Computed values

| compound | space group | theory | polarization contrast in reflectance at 555 nm [points] |
|---|---|---|---|
| CsNb3S6 | P-62m | r2SCAN | 17 |